At the r²SCAN level, monoclinic Ag2GeS3 (Cc) shows an elastic constant (C46) of -4.2 GPa. According to r²SCAN, tetragonal ScPd2In4 (P4/mmm) has an elastic constant (C11) of 157 GPa, an elastic constant (C12) of 46.1 GPa, an elastic constant (C13) of 79.5 GPa, an elastic constant (C33) of 122 GPa, an elastic constant (C44) of 62.5 GPa and an elastic constant (C66) of 23.5 GPa. According to r2SCAN+rVV10, monoclinic C4H7KO6 (Cc) has an elastic constant (C11) of 33.2 GPa, an elastic constant (C12) of 18.1 GPa, an elastic constant (C13) of 25.2 GPa, an elastic constant (C22) of 37.8 GPa, an elastic constant (C23) of 16.4 GPa and an elastic constant (C33) of 105 GPa. At the r2SCAN+rVV10 level, CrP2S7 (C2) shows an elastic constant (C46) of -0.2 GPa. At the r²SCAN level, orthorhombic PdSnSe2 (Pmn21) shows an elastic constant (C11) of 91.7 GPa, an elastic constant (C12) of 55.5 GPa, an elastic constant (C13) of 64.9 GPa, an elastic constant (C22) of 132 GPa, an elastic constant (C23) of 60.2 GPa and an elastic constant (C33) of 113 GPa. According to r²SCAN, tetragonal Sc2Mg3AgAu2 (P-4m2) has an elastic constant (C11) of 150 GPa, an elastic constant (C12) of 30.4 GPa, an elastic constant (C13) of 68.9 GPa, an elastic constant (C33) of 105 GPa, an elastic constant (C44) of 58.3 GPa and an elastic constant (C66) of 18.3 GPa. At the r²SCAN level, monoclinic KSbO2 (C2/c) shows an elastic constant (C44) of 16.1 GPa, an elastic constant (C55) of 42.3 GPa, an elastic constant (C66) of 16.2 GPa, an elastic constant (C15) of -8.1 GPa, an elastic constant (C25) of 1.1 GPa and an elastic constant (C35) of -10.9 GPa. According to r2SCAN+rVV10, monoclinic Ba11Cd6Sb12 (C2/m) has an elastic constant (C44) of 22.8 GPa, an elastic constant (C55) of 19.8 GPa, an elastic constant (C66) of 26.1 GPa, an elastic constant (C15) of 3.7 GPa, an elastic constant (C25) of 0.5 GPa and an elastic constant (C35) of -1.7 GPa.